Computed values

With DFT-r2SCAN, we obtain for Zr3TlS [Cmcm] an Im ε$_{inter}$ at ħω = 0.5 eV of 51, an Im ε$_{inter}$ at ħω = 0.75 eV of 36, an Im ε$_{inter}$ at ħω = 1 eV of 26, an Im ε$_{inter}$ at ħω = 1.25 eV of 25, an Im ε$_{inter}$ at ħω = 1.5 eV of 26 and an Im ε$_{inter}$ at ħω = 2 eV of 19.

Calculations on Ta$_{3}$B$_{2}$S [#194] with DFT-r2SCAN yield an Im ε$_{inter}$ at ħω = 3 eV of 13 and an Im ε$_{inter}$ at ħω = 5 eV of 11.

Calculations on intermetallic NbWIr$_{6}$ [#123] with DFT-r2SCAN yield an Im ε$_{inter}$ at ħω = 0.5 eV of 12, an Im ε$_{inter}$ at ħω = 0.75 eV of 26, an Im ε$_{inter}$ at ħω = 1 eV of 38, an Im ε$_{inter}$ at ħω = 1.25 eV of 46, an Im ε$_{inter}$ at ħω = 1.5 eV of 41 and an Im ε$_{inter}$ at ħω = 2 eV of 46.

Calculations on the indium rhodium telluride InRh$_{4}$Te$_{8}$ [#216] with r2SCAN+rVV10 yield an Im ε$_{inter}$ at ħω = 0.5 eV of 10, an Im ε$_{inter}$ at ħω = 0.75 eV of 25, an Im ε$_{inter}$ at ħω = 1 eV of 14, an Im ε$_{inter}$ at ħω = 1.25 eV of 19, an Im ε$_{inter}$ at ħω = 1.5 eV of 18 and an Im ε$_{inter}$ at ħω = 2 eV of 15.

With DFT-r2SCAN, we obtain for intermetallic Pt$_{9}$AuAl$_{2}$ [#123] an Im ε$_{inter}$ at ħω = 0.5 eV of 94, an Im ε$_{inter}$ at ħω = 0.75 eV of 61, an Im ε$_{inter}$ at ħω = 1 eV of 38, an Im ε$_{inter}$ at ħω = 1.25 eV of 30, an Im ε$_{inter}$ at ħω = 1.5 eV of 30 and an Im ε$_{inter}$ at ħω = 2 eV of 31.

Calculations on Ru$_{2}$GdSiC [#63] with DFT-r2SCAN yield an Im ε$_{inter}$ at ħω = 3 eV of 15 and an Im ε$_{inter}$ at ħω = 5 eV of 9.0.

Calculations on La$_{4}$O$_{2}$Se$_{3}$ [#12] with DFT-r2SCAN yield an Im ε$_{inter}$ at ħω = 0.5 eV of 13, an Im ε$_{inter}$ at ħω = 0.75 eV of 15, an Im ε$_{inter}$ at ħω = 1 eV of 9.8, an Im ε$_{inter}$ at ħω = 1.25 eV of 7.6, an Im ε$_{inter}$ at ħω = 1.5 eV of 3.6 and an Im ε$_{inter}$ at ħω = 2 eV of 1.8.

Calculations on intermetallic CuAl [#62] with DFT-r2SCAN yield an Im ε$_{inter}$ at ħω = 3 eV of 21 and an Im ε$_{inter}$ at ħω = 5 eV of 5.7.

Calculations on intermetallic Sc$_{4}$Ir$_{2}$Cu [#166] with DFT-r2SCAN yield an Im ε$_{inter}$ at ħω = 0.5 eV of 32, an Im ε$_{inter}$ at ħω = 0.75 eV of 26, an Im ε$_{inter}$ at ħω = 1 eV of 16, an Im ε$_{inter}$ at ħω = 1.25 eV of 20, an Im ε$_{inter}$ at ħω = 1.5 eV of 20 and an Im ε$_{inter}$ at ħω = 2 eV of 16.

Calculations on intermetallic Ta$_{2}$RuAu [#139] with DFT-r2SCAN yield an Im ε$_{inter}$ at ħω = 3 eV of 16 and an Im ε$_{inter}$ at ħω = 5 eV of 9.3.

With DFT-r2SCAN, we obtain for intermetallic Hf$_{3}$Ti [#25] an Im ε$_{inter}$ at ħω = 0.5 eV of 18, an Im ε$_{inter}$ at ħω = 0.75 eV of 39, an Im ε$_{inter}$ at ħω = 1 eV of 40, an Im ε$_{inter}$ at ħω = 1.25 eV of 32, an Im ε$_{inter}$ at ħω = 1.5 eV of 28 and an Im ε$_{inter}$ at ħω = 2 eV of 29.

Calculations on Ta$_{4}$C$_{3}$N [#221] with DFT-r2SCAN yield an Im ε$_{inter}$ at ħω = 3 eV of 4.3 and an Im ε$_{inter}$ at ħω = 5 eV of 12.